Simulation summary

Within r2SCAN+rVV10 with HSE06 band edges, N on O's site in Sr4SbAsO (I4mm) (in the growth that favours it most) (remark: further charges may be stable) is found to have a defect formation energy ΔH_D,q (q = 0, E_F = E_V) of 0.86 eV and a defect formation energy ΔH_D,q (q = -1, E_F = E_V) of 1.16 eV.
Within r2SCAN with HSE06 band edges, Li on Sr's site in Sr2NdTaO6 (P21/c) (in the growth that favours it most) is found to have a defect formation energy ΔH_D,q (q = +1, E_F = E_V) of 1.56 eV, a defect formation energy ΔH_D,q (q = 0, E_F = E_V) of 2.09 eV and a defect formation energy ΔH_D,q (q = -1, E_F = E_V) of 3.15 eV.